Calculated properties

Al3NiRu4Ti2 (space group P4mm)
functional: PET-OMat-S (machine-learned potential)
unit cell volume (10 atoms): 137.9 Å³
volume per atom: 13.79 Å³

CsCuSnO3 (space group C2/c)
functional: r²SCAN+rVV10
unit cell volume (24 atoms): 476.4 Å³

Zn2KPo2 (space group P2/c)
functional: r²SCAN
unit cell volume: 2586 Å³
number of formula units Z: 16

Al3AgCu2S6 (space group C2)
functional: GGA-PBEsol
unit cell volume (24 atoms): 452.5 Å³

copper diselenide (CuSe2) (space group P63/mmc)
functional: r²SCAN+rVV10
unit cell volume: 122.3 Å³
number of atoms in the cell: 6

Re2Se3S (space group P-1)
functional: r²SCAN+rVV10
unit cell volume (12 atoms): 244.4 Å³
volume per atom: 20.37 Å³

Zr2Se (space group P63/mmc)
functional: optPBE-vdW
unit cell volume (6 atoms): 133.2 Å³

GaAlIn2Te4 (space group C2)
functional: AM05
unit cell volume: 583.0 Å³
number of atoms in the cell: 16

GaInTe2 (space group P63mc)
functional: r²SCAN
unit cell volume: 275.7 Å³
number of formula units Z: 2

zirconium ditelluride (ZrTe2) (space group R-3m)
functional: LDA
unit cell volume (hexagonal axes): 261.6 Å³
number of formula units Z: 3
volume per atom: 29.07 Å³

HfNiAg (space group I4mm)
functional: r²SCAN
unit cell volume (Z = 2): 96.96 Å³

WInN3 (space group Pbca)
functional: r²SCAN
unit cell volume (Z = 16): 1119 Å³